DFT results

SevenNet-l3i5 (machine-learned potential) gives PdAg2 (space group Pnma) a unit-cell volume of 207.2 Å³, a number of formula units Z of 4 and a volume per atom of 17.27 Å³. r2SCAN+U gives Ti2OF5 (space group Imm2) a unit-cell volume (16 atoms) of 227.7 Å³. LDA gives Zr5AlSn3 (space group P6_3/mcm) a unit-cell volume (18 atoms) of 366.8 Å³. r²SCAN gives anatase TiO2 (space group I41/amd) a unit-cell volume (12 atoms) of 136.8 Å³. r²SCAN predicts that ordered Cd0.5Zn0.5F2 (space group I4_1/a) has a unit-cell volume of 296.6 Å³ and a number of atoms in the cell of 24. r²SCAN gives ErCuGe (space group P6_3mc) a unit-cell volume of 109.1 Å³ and a number of formula units Z of 2. GGA-PBEsol gives YInN2 (space group P4/mmm) a unit-cell volume (Z = 1) of 55.07 Å³ and a volume per atom of 13.77 Å³. r2SCAN+rVV10 gives Sr3Ga2P4 (space group Pnnm) a unit-cell volume of 445.3 Å³ and a number of atoms in the cell of 18. GGA-PBE gives LaOs4B4 (space group F-43m) a unit-cell volume of 460.8 Å³ and a number of atoms in the cell of 36. r²SCAN predicts that FeOsAl4 (space group I4_1/amd) has a unit-cell volume of 318.0 Å³ and a number of atoms in the cell of 24. HSE gives ordered CuIn0.5Ga0.5TeSe (space group Fmm2) a unit-cell volume of 837.7 Å³ and a number of atoms in the cell of 32. r²SCAN predicts that Bi2S2Te (space group Fmmm) has a unit-cell volume of 558.3 Å³ and a number of formula units Z of 4.